Calculated properties

At the GFN1-xTB (tight binding) level, In3GaAlP5 (Cm) (at 6 GPa) shows a volume of 23 Å³/atom.
According to DFT-r2SCAN, Al$_{7}$AsY$_{12}$ (No. 140) has a volume of 26 Å³/atom.